Crystal, Symmetry, Method, Remark, Result
Cr3S4-type FeTi2S4, -, DFT-r2SCAN, -, stiffness coefficient c46 -9.5 GPa
C7H5N4Tl, C2/c, r2SCAN+rVV10, -, stiffness coefficient c46 0.3 GPa
Ca3InGa, #63, DFT-r2SCAN, -, stiffness coefficient c11 64.2 GPa; stiffness coefficient c12 24.4 GPa; stiffness coefficient c13 5.1 GPa; stiffness coefficient c22 36.3 GPa; stiffness coefficient c23 24.8 GPa; stiffness coefficient c33 64.9 GPa
Ba3Al3P5, #167, r2SCAN+rVV10, -, stiffness coefficient c11 69.4 GPa; stiffness coefficient c12 36.5 GPa; stiffness coefficient c13 27.4 GPa; stiffness coefficient c33 84.9 GPa; stiffness coefficient c44 31.7 GPa; stiffness coefficient c14 -2.9 GPa
Ag2CuGeS4, #31, DFT-r2SCAN, -, stiffness coefficient c44 12.7 GPa; stiffness coefficient c55 15.4 GPa; stiffness coefficient c66 13.4 GPa
Ti5Nb2Au, #139, DFT-r2SCAN, -, stiffness coefficient c11 188 GPa; stiffness coefficient c12 91.2 GPa; stiffness coefficient c13 119 GPa; stiffness coefficient c33 179 GPa; stiffness coefficient c44 39.4 GPa; stiffness coefficient c66 37.3 GPa
SrZnAsO, #164, DFT-r2SCAN, -, stiffness coefficient c11 130 GPa; stiffness coefficient c12 58.0 GPa; stiffness coefficient c13 35.5 GPa; stiffness coefficient c33 137 GPa; stiffness coefficient c44 34.6 GPa; stiffness coefficient c14 -12.1 GPa
Cu2GaSeS2, #9, DFT-r2SCAN, -, stiffness coefficient c44 22.3 GPa; stiffness coefficient c55 26.3 GPa; stiffness coefficient c66 35.2 GPa; stiffness coefficient c15 11.8 GPa; stiffness coefficient c25 -12.5 GPa; stiffness coefficient c35 -0.4 GPa
olivine-type Mg2GeS4, -, DFT-r2SCAN, -, stiffness coefficient c44 30.7 GPa; stiffness coefficient c55 28.7 GPa; stiffness coefficient c66 28.8 GPa
δ-Cd(IO3)2, -, r2SCAN+rVV10, -, stiffness coefficient c11 69.3 GPa; stiffness coefficient c12 37.8 GPa; stiffness coefficient c13 29.3 GPa; stiffness coefficient c22 65.4 GPa; stiffness coefficient c23 35.5 GPa; stiffness coefficient c33 66.4 GPa
CaPt5Ge2, Immm, DFT-r2SCAN, -, stiffness coefficient c44 52.3 GPa; stiffness coefficient c55 93.1 GPa; stiffness coefficient c66 55.6 GPa
NbNiP8, P-31c, DFT-r2SCAN, -, stiffness coefficient c11 252 GPa; stiffness coefficient c12 60.5 GPa; stiffness coefficient c13 58.5 GPa; stiffness coefficient c33 273 GPa; stiffness coefficient c44 100 GPa; stiffness coefficient c15 16.9 GPa
Sc10Bi3Te3, #189, DFT-r2SCAN, -, stiffness coefficient c11 130 GPa; stiffness coefficient c12 64.0 GPa; stiffness coefficient c13 31.8 GPa; stiffness coefficient c33 140 GPa; stiffness coefficient c44 28.9 GPa
VNi9Ga2, #123, DFT-r2SCAN, -, stiffness coefficient c11 299 GPa; stiffness coefficient c12 175 GPa; stiffness coefficient c13 176 GPa; stiffness coefficient c33 295 GPa; stiffness coefficient c44 139 GPa; stiffness coefficient c66 136 GPa
LuInO3, P63cm, DFT-r2SCAN, -, stiffness coefficient c11 237 GPa; stiffness coefficient c12 129 GPa; stiffness coefficient c13 120 GPa; stiffness coefficient c33 289 GPa; stiffness coefficient c44 73.1 GPa
Ba3BiFe2O8, #164, r2SCAN+U, -, stiffness coefficient c11 131 GPa; stiffness coefficient c12 57.1 GPa; stiffness coefficient c13 52.6 GPa; stiffness coefficient c33 197 GPa; stiffness coefficient c44 31.1 GPa; stiffness coefficient c14 -5.4 GPa
TaNbB, #63, DFT-r2SCAN, -, stiffness coefficient c11 405 GPa; stiffness coefficient c12 145 GPa; stiffness coefficient c13 167 GPa; stiffness coefficient c22 406 GPa; stiffness coefficient c23 136 GPa; stiffness coefficient c33 438 GPa
La2Rh2PtSi3, #38, DFT-r2SCAN, -, stiffness coefficient c11 225 GPa; stiffness coefficient c12 97.9 GPa; stiffness coefficient c13 104 GPa; stiffness coefficient c22 206 GPa; stiffness coefficient c23 89.2 GPa; stiffness coefficient c33 213 GPa
Be3(PO4)2, C2/c, DFT-r2SCAN, -, stiffness coefficient c46 8.6 GPa
Zn3Al, #47, DFT-r2SCAN, -, stiffness coefficient c44 4.0 GPa; stiffness coefficient c55 53.3 GPa; stiffness coefficient c66 1.5 GPa
Mg3(TeO3)2Cl2, #12, r2SCAN+rVV10, elastically unstable, stiffness coefficient c46 0.0 GPa
C20H14CdN16S2, P-1, r2SCAN+rVV10, -, stiffness coefficient c45 1.2 GPa; stiffness coefficient c46 0.8 GPa; stiffness coefficient c56 2.9 GPa
CaRu(PO4)2, #12, DFT-r2SCAN, -, stiffness coefficient c11 126 GPa; stiffness coefficient c12 57.7 GPa; stiffness coefficient c13 40.3 GPa; stiffness coefficient c22 244 GPa; stiffness coefficient c23 85.2 GPa; stiffness coefficient c33 119 GPa
Sr4Pd2Al3, #12, DFT-r2SCAN, -, stiffness coefficient c11 45.1 GPa; stiffness coefficient c12 29.9 GPa; stiffness coefficient c13 21.2 GPa; stiffness coefficient c22 66.9 GPa; stiffness coefficient c23 24.7 GPa; stiffness coefficient c33 52.2 GPa